Computed values

V3K5Br12 (P-62m); r2SCAN+U+rVV10; μ_V 2.37 Bohr magnetons
Sc5CBi2Sb (P4/mmm); r2SCAN; volume dependence of the magnetic moment, ∂ln m/∂ln V 2.80; K 75.8 GPa